Computed values

V$_{2}$Au (C2/m) (-2.4% strain applied along the [001] axis) was studied in PBEsol, where its lowest Γ-point phonon frequency excluding acoustic modes (imaginary reported as negative) equals 100.4 cm⁻¹.
Cs$_{2}$HfCl$_{4}$Br$_{2}$ (C2/m) (ε$_{biax}$ = +1% in the (100) plane) was studied in r2SCAN, where its lowest Γ-point phonon frequency excluding acoustic modes (imaginary reported as negative) equals 33.04 cm⁻¹, its relative permittivity ε$_{r}$ (electronic contribution, averaged over directions) equals 2.922 and its orientationally averaged refractive index in the long-wavelength limit equals 1.710.
BeZn3Te4 (I-42m) (-2% biaxial strain in the (001) plane) was studied in PBEsol, where its lowest Γ-point phonon frequency excluding acoustic modes (imaginary reported as negative) equals 57.77 cm⁻¹, its relative permittivity ε$_{r}$ (electronic contribution, averaged over directions) equals 8.644, its orientationally averaged refractive index in the long-wavelength limit equals 2.940 and its extraordinary minus ordinary refractive index equals 0.031.
Ta4NiIr7 (C2/m) (+2% biaxial strain in the (001) plane, other dimensions held) was studied in r2SCAN, where its lowest Γ-point phonon frequency excluding acoustic modes (imaginary reported as negative) equals 39.99 cm⁻¹.
Within PET-OMat-S (machine-learned potential), TiV3Co4Si4 (Pm) is found to have a lowest Γ-point phonon frequency excluding acoustic modes (imaginary reported as negative) of 140.3 cm⁻¹.
NdScOS$_{2}$ (P4/nmm) was studied in MACE-MPA-0 (machine-learned potential), where its lowest Γ-point phonon frequency excluding acoustic modes (imaginary reported as negative) equals 47.85 cm⁻¹.
InPbO$_{3}$ (P-31m) was studied in MACE-MPA-0 (machine-learned potential), where its lowest Γ-point phonon frequency excluding acoustic modes (imaginary reported as negative) equals -52.00 cm⁻¹.
Within CHGNet 0.3.0 (machine-learned potential), Mg$_{3}$SnS$_{4}$ (P4/mmm) (shear strain of +3.6% between the [100] and [001] directions) is found to have a lowest Γ-point phonon frequency excluding acoustic modes (imaginary reported as negative) of -25.13 cm⁻¹.
W$_{2}$AuPd$_{3}$ (Pmm2) was studied in HSE03, where its lowest Γ-point phonon frequency excluding acoustic modes (imaginary reported as negative) equals 71.00 cm⁻¹.
Within r2SCAN, NiRhF$_{6}$ (R-3) is found to have a lowest Γ-point phonon frequency excluding acoustic modes (imaginary reported as negative) of 149.3 cm⁻¹.
ZnVF$_{6}$ (P312) was studied in PBEsol, where its lowest Γ-point phonon frequency excluding acoustic modes (imaginary reported as negative) equals 121.9 cm⁻¹.
Sc$_{3}$RuAg$_{2}$ (P4/mmm) (+1% strain applied along the [001] axis) was studied in HSE06, where its lowest Γ-point phonon frequency excluding acoustic modes (imaginary reported as negative) equals 76.56 cm⁻¹.
Within HSE06, BaBiSe$_{3}$ (Imma) is found to have a lowest Γ-point phonon frequency excluding acoustic modes (imaginary reported as negative) of -80.04 cm⁻¹.
Within PBEsol, chalcopyrite CuGaSe$_{2}$ is found to have a lowest Γ-point phonon frequency excluding acoustic modes (imaginary reported as negative) of 63.28 cm⁻¹, an average κ$_{L}$ at 300 K of 9.688 W/mK, a lattice thermal conductivity κ$_{⊥}$ (normal to c) at 300 K of 9.472 W/mK, a κ$_{L}$,c(300 K) of 10.12 W/mK and a mean κ$_{lat}$ of the monoisotopic crystal at T = 300 K of 9.801 W/mK.
ZrCuIn5 (P4/mmm) was studied in PET-MAD-S 1.6 (machine-learned potential), where its lowest Γ-point phonon frequency excluding acoustic modes (imaginary reported as negative) equals 63.80 cm⁻¹.
Within N12, La3FeSb (P4mm) is found to have a lowest Γ-point phonon frequency excluding acoustic modes (imaginary reported as negative) of 53.45 cm⁻¹.